Within r²SCAN+U, Fr2RbV3F12 [R-3, #148] (remark: has imaginary modes) is found to have a most negative vibrational frequency of the lattice of -27 cm⁻¹, a frequency of the highest phonon mode of 661 cm⁻¹ and a highest LO phonon frequency at Γ of 661 cm⁻¹.
Within DFT-r2SCAN, AgNbO3 [Pm-3m] (remark: has imaginary modes) is found to have a most negative vibrational frequency of the lattice of -191 cm⁻¹, a frequency of the highest phonon mode of 933 cm⁻¹ and a highest LO phonon frequency at Γ of 800 cm⁻¹.
Within r²SCAN+U, Cs2KNiF6 [I4/mmm, #139] (remark: has imaginary modes) is found to have a most negative vibrational frequency of the lattice of -34 cm⁻¹, a frequency of the highest phonon mode of 637 cm⁻¹ and a highest LO phonon frequency at Γ of 637 cm⁻¹.
Within r²SCAN+U, Sr2CrSnO6 [C2/m] (remark: has imaginary modes) is found to have a most negative vibrational frequency of the lattice of -25 cm⁻¹ and a frequency of the highest phonon mode of 793 cm⁻¹.
AgPdMoO5 [C2/c, #15] was studied in DFT-r2SCAN (remark: has imaginary modes), where its most negative vibrational frequency of the lattice equals -116 cm⁻¹.
Within r²SCAN+rVV10, lithium yttrium borohydride [P-42m, #111] (remark: has imaginary modes) is found to have a most negative vibrational frequency of the lattice of -125 cm⁻¹ and a frequency of the highest phonon mode of 2590 cm⁻¹.
Within DFT-r2SCAN, cubic BTO [Pm-3m, #221] (remark: has imaginary modes) is found to have a most negative vibrational frequency of the lattice of -226 cm⁻¹, a frequency of the highest phonon mode of 749 cm⁻¹ and a highest LO phonon frequency at Γ of 662 cm⁻¹.
BaCa2Bi2O7 [I4/mmm, #139] was studied in DFT-r2SCAN (remark: has imaginary modes), where its most negative vibrational frequency of the lattice equals -397 cm⁻¹.
Within DFT-r2SCAN, BaO2 [P21/c] (remark: has imaginary modes) is found to have a most negative vibrational frequency of the lattice of -38 cm⁻¹ and a frequency of the highest phonon mode of 889 cm⁻¹.
cobalt(II) hydroxide [C2/m, #12] was studied in r²SCAN+U+rVV10 (remark: has imaginary modes), where its most negative vibrational frequency of the lattice equals -72 cm⁻¹, its frequency of the highest phonon mode equals 3796 cm⁻¹ and its highest LO phonon frequency at Γ equals 3796 cm⁻¹.
Within r²SCAN+rVV10, cubic cesium sodium lanthanum bromide (remark: has imaginary modes) is found to have a most negative vibrational frequency of the lattice of -25 cm⁻¹, a frequency of the highest phonon mode of 221 cm⁻¹ and a highest LO phonon frequency at Γ of 221 cm⁻¹.
KSnVCl6 [P312, #149] was studied in r²SCAN+U+rVV10 (remark: has imaginary modes), where its most negative vibrational frequency of the lattice equals -48 cm⁻¹, its frequency of the highest phonon mode equals 329 cm⁻¹ and its highest LO phonon frequency at Γ equals 322 cm⁻¹.